Simulation summary

La2OS2 [#62] by r2SCAN meta-GGA → average La Bader charge 2.01 e, average O Bader charge -1.35 e, average S Bader charge -1.34 e
LaMgCuGa [#216] by r2SCAN meta-GGA → average La Bader charge 1.21 e, average Mg Bader charge 1.46 e, average Cu Bader charge -1.16 e, average Ga Bader charge -1.51 e
Y2Ti4O11 [#15] by r2SCAN meta-GGA → average Y Bader charge 2.31 e, average Ti Bader charge 2.31 e, average O Bader charge -1.26 e
Sr7YbIr2O12 [#155] by r2SCAN meta-GGA → average Sr Bader charge 1.57 e, average Yb Bader charge 1.90 e, average Ir Bader charge 1.43 e, average O Bader charge -1.31 e
Sr3Sc2Ge3O12 [Ia-3d] by r2SCAN meta-GGA → average Sr Bader charge 1.63 e, average Sc Bader charge 2.15 e, average Ge Bader charge 2.43 e, average O Bader charge -1.37 e
Cs3Ge2Cl9 [#156] by r²SCAN+rVV10 → average Cs Bader charge 0.88 e, average Ge Bader charge 1.52 e, average Cl Bader charge -0.63 e
Na4BeCl6 [#9] by r²SCAN+rVV10 → average Na Bader charge 0.88 e, average Be Bader charge 1.72 e, average Cl Bader charge -0.88 e
YbNi2P2 [#139] by r2SCAN meta-GGA → average Yb Bader charge 1.47 e, average Ni Bader charge 0.00 e, average P Bader charge -0.73 e
CaRh6Zn5 [#71] by r2SCAN meta-GGA → average Ca Bader charge 1.23 e, average Rh Bader charge -0.54 e, average Zn Bader charge 0.40 e
Sc3CoSb2 [#62] by r2SCAN meta-GGA → average Sc Bader charge 1.47 e, average Co Bader charge -1.23 e, average Sb Bader charge -1.59 e
La4Se7S [P1] by r²SCAN+rVV10 → average La Bader charge 1.85 e, average Se Bader charge -0.87 e, average S Bader charge -1.30 e
Ti2AuZn3 [#69] by r2SCAN meta-GGA → average Ti Bader charge 1.29 e, average Au Bader charge -1.47 e, average Zn Bader charge -0.37 e
V3Mo2Cr [#65] by r2SCAN meta-GGA → average V Bader charge 0.45 e, average Mo Bader charge -0.57 e, average Cr Bader charge -0.22 e
Ba2Pd5Si4 [#64] by r2SCAN meta-GGA → average Ba Bader charge 1.30 e, average Pd Bader charge -0.74 e, average Si Bader charge 0.27 e
C14H10HgN6S2 [#15] by r²SCAN+rVV10 → average Hg Bader charge 0.74 e, average C Bader charge 0.33 e, average N Bader charge -1.14 e, average H Bader charge 0.11 e, average S Bader charge 0.23 e
V4O9 [#65] by r²SCAN+U → average V Bader charge 2.28 e, average O Bader charge -1.01 e
Y2Sc4Ge3O2 [#139] by r2SCAN meta-GGA → average Y Bader charge 1.71 e, average Sc Bader charge 1.57 e, average Ge Bader charge -2.23 e, average O Bader charge -1.49 e
(NH4)4P4S8·2H2O [#55] by r²SCAN+rVV10 → average N Bader charge -1.17 e, average H Bader charge 0.51 e, average P Bader charge 1.17 e, average O Bader charge -1.23 e, average S Bader charge -0.97 e
ZrIn5 [#8] by r2SCAN meta-GGA → average Zr Bader charge 1.00 e, average In Bader charge -0.20 e
low-temperature CrI3 by r²SCAN+U+rVV10 → average Cr Bader charge 1.24 e, average I Bader charge -0.41 e
CaGaTaO5 [#15] by r2SCAN meta-GGA → average Ca Bader charge 1.66 e, average Ga Bader charge 1.95 e, average Ta Bader charge 3.07 e, average O Bader charge -1.34 e
HfTiZnC [#160] by r2SCAN meta-GGA → average Hf Bader charge 1.54 e, average Ti Bader charge 1.52 e, average Zn Bader charge -0.93 e, average C Bader charge -2.13 e
CeTe2S [#63] by r²SCAN+rVV10 → average Ce Bader charge 1.79 e, average Te Bader charge -0.25 e, average S Bader charge -1.30 e
Ti5NiRh4 [P4/mmm] by r2SCAN meta-GGA → average Ti Bader charge 1.41 e, average Ni Bader charge -1.19 e, average Rh Bader charge -1.47 e